At the r²SCAN level, Th2Sn (space group I4/mcm) shows a conventional cell volume of 376.0 Å³, a number of atoms in the cell of 12 and a volume per atom of 31.34 Å³.
At the MACE-MPA-0 (machine-learned potential) level, Mg4IrPtIn2 (space group P-6m2) shows a volume of the unit cell (Z = 1) of 159.9 Å³ and a volume per atom of 19.99 Å³.
At the vdW-DF-cx level, MoAu (space group Pmmn) shows a unit-cell volume of 65.16 Å³, a number of formula units Z of 2 and a volume per atom of 16.29 Å³.
According to r²SCAN, YbCd4O(BO3)3 (space group Cm) has a unit cell volume of 423.7 Å³ and a number of atoms in the cell of 36.
At the r²SCAN level, BaHg3Tl (space group I4mm) shows a unit-cell volume (Z = 2) of 302.4 Å³ and a volume per atom of 30.24 Å³.
At the PET-OMAD-S (machine-learned potential) level, YInAlN3 (space group P3m1) shows a cell volume of 70.16 Å³, a number of formula units Z of 1 and a volume per atom of 11.69 Å³.
According to HISS, CaAsP (space group Pm) has a volume of the unit cell of 130.8 Å³ and a number of formula units Z of 2.
According to r²SCAN, CsUO3Cl (space group P2_1/m) has a unit cell volume of 277.8 Å³ and a number of atoms in the cell of 12.
At the PBEsol level, Sr3Zn2Sn2 (space group Immm) shows a unit cell volume of 419.3 Å³ and a number of atoms in the cell of 14.
At the SevenNet-l3i5+D3(BJ) (machine-learned potential) level, WZ GaAs shows a volume of the unit cell (Z = 2) of 91.57 Å³ and a volume per atom of 22.89 Å³.
According to r²SCAN, RbLiZrF6 (space group P312) has a volume of the unit cell (Z = 1) of 154.5 Å³ and a volume per atom of 17.17 Å³.
According to rVV10, CHN (space group I4mm) has a cell volume V of 75.96 Å³ and a number of atoms in the cell of 6.
According to PBEsol, YBiOS2 (space group Ima2) has a unit cell volume of 400.9 Å³ and a number of formula units Z of 4.
According to PBEsol, Nb3Si5As (space group C2) has a unit cell volume (18 atoms) of 263.1 Å³ and a volume per atom of 14.62 Å³.
According to LDA, Sr2NbRuO6 (space group I4/m) (remark: doubtful) has a cell volume of 241.9 Å³ and a number of atoms in the cell of 20.
According to PBEsol, HfTi2GeO8 (space group Cmmm) has a volume of the conventional unit cell of 254.9 Å³ and a number of formula units Z of 2.
At the r²SCAN+rVV10 level, Y2O2(O2) (space group P2_1/c) shows a unit cell volume (12 atoms) of 154.1 Å³ and a volume per atom of 12.84 Å³.
At the r²SCAN level, LaCuS2 (space group P3m1) shows a volume of the unit cell (Z = 1) of 91.02 Å³.
At the EAM (force field) level, Co2PdNi (space group P-6m2) shows a conventional cell volume (4 atoms) of 48.73 Å³ and a volume per atom of 12.18 Å³.
At the vdW-DF3-opt2 level, Ga4PAsSb2 (space group Pmm2) shows a unit cell volume of 202.7 Å³, a number of formula units Z of 1 and a volume per atom of 25.34 Å³.
According to PBEsol, Pd3Au4Cu (space group C2/m) has a conventional cell volume of 246.0 Å³ and a number of formula units Z of 2.
At the r²SCAN level, LiYCoGa5 (space group P4/nmm) shows a unit cell volume (16 atoms) of 256.0 Å³.
According to PBEsol, cubic antiperovskite Ca3GeO has a cell volume V (Z = 1) of 101.9 Å³.
According to SevenNet-0 (machine-learned potential), Zn3Ge3P4Cl4 (space group Imm2) (remark: doubtful: it relaxed to a cell whose proportions differ from the given one's by over 8%) has a volume of the conventional unit cell (Z = 2) of 598.8 Å³.
According to r²SCANh, ordered ZnSiAs0.5P1.5 (space group C2) has a unit cell volume of 311.5 Å³ and a number of atoms in the cell of 16.
According to optB88-vdW, SrCa3Cl4Br4 (space group Cm) has a unit cell volume of 699.7 Å³ and a number of formula units Z of 2.
According to r²SCAN, ordered YSc1.5In0.5N3 (space group C2/m) has a unit cell volume of 304.5 Å³, a number of atoms in the cell of 24 and a volume per atom of 12.69 Å³.
According to PBE, LaCuNCl (space group R3m) has a unit cell volume (hexagonal axes, Z = 3) of 281.3 Å³.
According to r²SCAN+rVV10, CoInIrS4 (space group C2/m) has a unit cell volume of 497.0 Å³, a number of formula units Z of 4 and a volume per atom of 17.75 Å³.
According to HSE06, Zr2NbN (space group P6_3/mmc) has a unit cell volume of 133.7 Å³, a number of atoms in the cell of 8 and a volume per atom of 16.71 Å³.
According to r²SCAN, Fe4Co8Ga3Si (space group Pm-3m) has a cell volume (16 atoms) of 180.3 Å³.
According to r²SCAN, ZrNi6Zn (space group P-6m2) has a cell volume of 95.95 Å³ and a number of atoms in the cell of 8.